Calculated properties

DFT-r2SCAN gives As in place of Si at the interface of WSi2(110) on Si(111) (1.95×10¹⁴ per cm²) (remark: the contact is strongly strained; an idealized interface; this method failed its lab check) an interface segregation energy E$_{seg}$ with respect to bulk Si of -0.59 eV, an interfacial segregation energy relative to bulk WSi$_2$ of -1.51 eV and an E(impurity in WSi$_2$) − E(impurity in Si) of 0.93 eV.
PET-OMAD-S (machine-learned potential) gives TiAl (Cmme) an enthalpy of formation of -0.19 eV atom⁻¹. Measurements on TiAl (P4/mmm) find a formation enthalpy of -75 kJ/mol (298 K).
DFT-r2SCAN predicts that Cd$_3$Rh$_2$Tb$_3$ (P-62m) has a density of 9.44 g/cc, an energy relative to the most stable decomposition products of -2 meV per atom and a total DOS at the Fermi energy of 0.83 per eV per atom.
r2SCAN+U predicts that KMnF3 (Pnma) has a K 3p electron count per atom (filled states) of 6.0, a band center ε_3p − E$_{VBM}$ of occupied K states of -12.42 eV, a Mn 3d electron count per atom (filled states) of 5.2, a band center ε_3d − E$_{VBM}$ of occupied Mn states of -1.57 eV, a F 2p electron count per atom (filled states) of 5.8 and a band center ε_2p − E$_{VBM}$ of occupied F states of -4.16 eV.
DFT-r2SCAN predicts that Au$_2$PtMg$_5$ (Pbam) has a CIELAB lightness L* of 92, an a* of -2, a b* coordinate in CIELAB colour space of 6 and a C* value in CIELAB color space of 6.
r2SCAN+rVV10 gives ZrInSe$_2$ (P-3m1) a real part of the relative permittivity at 633 nm of 8.0 and a dielectric loss factor ε″ at 633 nm wavelength of 8.4.
DFT-r2SCAN predicts that a neutral Nb-site vacancy (V$_{\mathrm{Nb}}$) in MAX-phase GaNb$_2$C (μ_Nb at the Nb-rich limit) has an energy of formation with atoms fixed at their unrelaxed positions of 3.83 eV and a total moment difference (final − initial) of 0.0 μB.
HLE17 predicts that Nb$_2$K$_4$S$_{11}$ (Pca2$_1$) (based on the r²SCAN-rVV10 crystal structure) has a calculated min. direct gap of 1.63 eV.
DFT-r2SCAN gives Nb$_2$ZrC$_3$ (Immm) a zz component of the Zr electric-field-gradient tensor in its principal axis system of -2.27 ×10²¹ V/m², an EFG asymmetry parameter η at the Zr site of 0.70, a magnitude of the Zr quadrupole coupling constant of 9.65 MHz, a highest-frequency Zr NQR line of 2.68 MHz, a zz component of the Nb electric-field-gradient tensor in its principal axis system of -1.22 ×10²¹ V/m² and an EFG asymmetry parameter η at the Nb site of 0.84.
DFT-r2SCAN predicts that Sn$_4$RuBa (I4/mcm) has a Sn 5p electron count per atom (filled states) of 2.7 and a tin 5p band centre (filled states only, Fermi level at zero) of -2.81 eV.
r2SCAN+rVV10 predicts that Al6N5P (P31m) has an enthalpy of formation of -1.39 eV atom⁻¹.
r2SCAN with spin–orbit coupling gives free holes in ScAlB$_2$O$_6$ (R-3) a thermoelectric power at 900 K and a carrier density of 1e+18 cm⁻³ of 885 uV/K, a thermoelectric power at 900 K and a carrier density of 1e+19 cm⁻³ of 687 uV/K, a thermoelectric power at 900 K and a carrier density of 1e+20 cm⁻³ of 489 uV/K and a thermoelectric power at 900 K and a carrier density of 1e+21 cm⁻³ of 295 uV/K.
DFT-r2SCAN predicts that Al$_7$Rh$_2$Pt$_5$ (Cmmm) has an enthalpy of formation of -1.04 eV atom⁻¹.
DFT-PBEsol gives Ra$_2$Rb$_2$S$_2$O (Cm) a static dielectric constant of 10.6.
DFT-r2SCAN gives Fe$_2$NaK$_3$O$_8$(11-20) surface (P-3m1) a surface energy of 0.35 J m-2.
r2SCAN+U gives Ca2MnTiO6 (P21/c) (at 600 K) a cubic anharmonic force as a percentage of the harmonic force at classical thermal displacements of 19, a percent 4-phonon contribution to τ⁻¹ of heat-carrying phonons of 14 and a percent of lattice heat conduction due to interband phonon tunneling of 31.